When a tellurium-on-iodine substitution in NpOI [P4/nmm] (on 1 of 8 sublattice sites) is calculated with HSE06+D3(BJ), the net spin moment of the cell is 31 μB and the largest spin moment on one atom is 3.365 μB.